DFT results

Calculations on cubic BaPbO3 (Pm-3m) with MACE-MPA-0 (machine-learned potential) yield a cell volume (Z = 1) of 82.39 Å³. With r2SCAN+rVV10, we obtain for Se₂Br (No. 8) a unit-cell volume of 780.2 Å³, a number of atoms in the cell of 24 and a volume per atom of 32.51 Å³. With HSE06, we obtain for chalcopyrite CuAlS₂ (No. 122) a unit-cell volume of 297.2 Å³, a number of formula units Z of 4 and a volume per atom of 18.58 Å³. Calculations on BaSr₂Pd₂ (No. 36) with PBEsol yield a conventional cell volume of 654.7 Å³ and a number of formula units Z of 4. With SevenNet-l3i5+D3(BJ) (machine-learned potential), we obtain for Hf2ZrS4Se2 (P3m1) a cell volume (Z = 1) of 203.9 Å³. Calculations on MgTl₂CdF₆ (No. 123) with PBEsol yield a unit cell volume of 153.3 Å³ and a number of formula units Z of 1. Calculations on Cs2AgCuTeS (P2/m) with HSE06+D3 yield a unit cell volume (12 atoms) of 332.3 Å³. Calculations on VRuRhZn (F-43m) with HSE06 yield a unit-cell volume (16 atoms) of 210.0 Å³ and a volume per atom of 13.12 Å³. With vdW-DF-C09, we obtain for SnGeO₂ (No. 99) a cell volume V of 63.16 Å³ and a number of formula units Z of 1. Calculations on Li₂Cr₅O₇ (No. 2) with r2SCAN+U yield a volume of the unit cell (14 atoms) of 134.8 Å³ and a volume per atom of 9.630 Å³. With PBEsol, we obtain for SbTe3 (R3m) a unit cell volume (hexagonal axes) of 359.4 Å³, a number of formula units Z of 3 and a volume per atom of 29.95 Å³. With r2SCAN, we obtain for HfGa2Ge (I4/mmm) a cell volume (Z = 2) of 136.6 Å³ and a volume per atom of 17.07 Å³. With r2SCAN, we obtain for Ti₂Ni (No. 139) a conventional cell volume (Z = 2) of 86.63 Å³. Calculations on Mo₃Pb (No. 223) with r2SCAN yield a cell volume (8 atoms) of 137.1 Å³ and a volume per atom of 17.14 Å³. Calculations on PbSnO3 (P4mm) with vdW-DF yield a unit cell volume (Z = 1) of 76.56 Å³ and a volume per atom of 15.31 Å³. Calculations on NaBa₅(BO₃)₃Te (No. 140) with HSE06 yield a unit-cell volume of 2762 Å³ and a number of formula units Z of 8. With r2SCAN, we obtain for PbSnS₂ (No. 38) a volume of the unit cell of 204.1 Å³ and a number of formula units Z of 2. With MACE-MPA-0 (machine-learned potential), we obtain for Ce2Al2GeSi (Imm2) a unit cell volume of 261.8 Å³ and a number of atoms in the cell of 12. Calculations on wurtzite-derived Mg₂SbN₃ with PBEsol+D3(BJ) yield a unit cell volume (24 atoms) of 325.9 Å³. With PBEsol, we obtain for InGaAlN3 (P3m1) a volume of the unit cell (Z = 2) of 148.3 Å³ and a volume per atom of 12.36 Å³. With PBEsol, we obtain for MnPdCoNi₅ (No. 25) a unit cell volume (Z = 1) of 89.41 Å³. Calculations on RhPdAs (P4/nmm) with PET-OMat-S (machine-learned potential) yield a unit cell volume (6 atoms) of 95.35 Å³. With PET-MAD-S 1.6 (machine-learned potential), we obtain for BeHF (No. 24) a unit cell volume of 126.5 Å³ and a number of formula units Z of 4. Calculations on TiPd₅Zn (No. 123) with PBEsol yield a volume of the conventional unit cell of 106.0 Å³ and a number of formula units Z of 1. Calculations on TiS₂ (No. 166) with optB86b-vdW yield a unit cell volume (hexagonal axes) of 185.8 Å³ and a number of formula units Z of 3. With r2SCAN, we obtain for Au6In2Bi (C2/m) a unit-cell volume of 367.1 Å³ and a number of formula units Z of 2. With r2SCAN+rVV10, we obtain for Nb3Se2Te4 (P3m1) a unit-cell volume of 236.4 Å³ and a number of atoms in the cell of 9. With r2SCAN, we obtain for Sr₄CaHg (No. 123) a volume of the unit cell of 272.4 Å³, a number of formula units Z of 1 and a volume per atom of 45.41 Å³. With PET-OMAD-S (machine-learned potential), we obtain for Sc2O2Te (P-3m1) a conventional cell volume of 77.67 Å³ and a number of formula units Z of 1. With r2SCAN, we obtain for MnAu2Zn6 (C2/m) a volume of the unit cell of 269.1 Å³, a number of atoms in the cell of 18 and a volume per atom of 14.95 Å³. Calculations on CuPt-ordered Ga₂AsSb with MACE-MPA-0 (machine-learned potential) yield a cell volume V (hexagonal axes) of 321.6 Å³ and a number of atoms in the cell of 12. Calculations on HfZr (P-6m2) with WC yield a volume of the unit cell of 44.32 Å³ and a number of formula units Z of 1.